| crystal | functional | unit-cell volume [Å³] | number of formula units Z |
|---|---|---|---|
| luzonite-type InGa3P4 | LDA | 169.1 | 1 |